First-principles data

* Nd2MgIrO6 (P21/c): DFT-r2SCAN mean Ir spin moment together with the spin it induces in its surroundings 1 Bohr magnetons
* Ni2PdF8 (nickel palladium fluoride) (No. 12): r2SCAN+U mean Ni spin moment together with the spin it induces in its surroundings 2 Bohr magnetons
* BiHfIrO6 (bismuth hafnium iridium oxide) (No. 163): DFT-r2SCAN mean Ir spin moment together with the spin it induces in its surroundings 1.98 Bohr magnetons
* Ca2Ta2VO8 (calcium tantalum vanadium oxide) (No. 15): DFT-r2SCAN mean V spin moment together with the spin it induces in its surroundings 2.93 Bohr magnetons